Simulation summary

trigonal Ru2V4W3 in P-3m1 | DFT (r2SCAN) | 3d-projected local density of states at the Fermi level per eV per vanadium atom 0.72 | 5d-projected local density of states at the Fermi level per eV per tungsten atom 0.34 | 4d-projected local density of states at the Fermi level per eV per ruthenium atom 0.43
triclinic GeLi2S3TeZn in P1 | r²SCAN+rVV10 | shear modulus 20 GPa | E 51 GPa
tetragonal TaV7 in I4/mmm, P = 12 GPa | DFT (r2SCAN) | density of electronic states g(E) within roughly 0.2 eV on either side of the Fermi level 1.569 states/eV per atom
monoclinic Mo2O9PrSb in C2/c | hybrid DFT (HSE06) (remark: 4f levels left out) | calculated VBM–CBM gap 4.30 eV
orthorhombic Cu2NbS4Tl in Ama2 | DFT (r2SCAN) | average Bader charge of Tl 0.72 e | average Bader charge of Cu 0.49 e | average Bader charge of Nb 1.78 e | average Bader charge of S -0.87 e
rhombohedral I6MoO18Rb2 in R-3 | DFT (r2SCAN) | Néel temperature 20 K | mean-field transition temperature TMF 28 K | ΘCW -28 K | spin wave (SW) bandwidth WSW 7.3 meV | max. magnon speed 5.2 km s⁻¹ | minimum magnon velocity v_min 4.2 km s⁻¹
Ir6NiRu in Cmmm | DFT (r2SCAN) | density of electronic states g(E) within roughly 0.4 eV on either side of the Fermi level 1.062 states/eV per atom | Ir3Ni–Ir3Ru mixing energy (I4/mmm endmembers as reference) 12.57 meV atom⁻¹
hexagonal In2Yb in P63/mmc | PBEsol + SOC | ħω_max 21 meV
orthorhombic S3UY in Pnma | DFT (r2SCAN) | atomic volume 22.3 Å³/atom
monoclinic HfN20Nb11 in Pm, (20-1) slab | DFT (r2SCAN) | specific surface energy 1.13 J/m2
trigonal Al2SSe3Tl2 in P3m1 | hybrid DFT (HSE06) | calculated VBM–CBM gap 0.29 eV
rhombohedral CeK4La3S8 in R-3m | r²SCAN+rVV10 | electron effective mass in the ab plane 1.8 mₑ | electron mass parallel to the c-axis 1.4 mₑ
orthorhombic AuCsSe in Cmcm | r²SCAN+rVV10 | calculated direct gap Eg^dir 2.30 eV | calculated fundamental gap including spin–orbit effects 1.92 eV
tetragonal AlCr6Si in P4/mmm | PET-OMat-S (machine-learned potential) | frequency of the lowest Γ-point optical mode (negative values denote imaginary frequencies) 166.4 cm⁻¹
monoclinic ClH2O2Yb in P21/m, absolute temperature 300 K | r²SCAN+rVV10 | heat-carrier mean free path (median) 24 nm | median group velocity of heat-carrying phonons 2.2 km s⁻¹ | thermal-conductivity-weighted median phonon lifetime 9.9 ps
Ga4N3As in P3m1, +1.5% biaxial strain in the (10-10) plane | hybrid DFT (HSE06) | density of electronic states g(E) within roughly 0.2 eV on either side of the Fermi level 0.065 states/eV per atom